First-principles data

r2SCAN meta-GGA gives intermetallic Sc2Mg2Ni3 (space group R-3m) a unscreened plasma energy of free electrons of 4.15 eV, a least unscreened plasma energy over polarisations of 3.62 eV, a lowest plasmon of 13.12 eV, a plasmonic quality −ε1/ε2 at 633 nm of 0.48, a sunlight absorbed by an opaque piece of 40 % and a daylight through a 10 nm film of 35 %.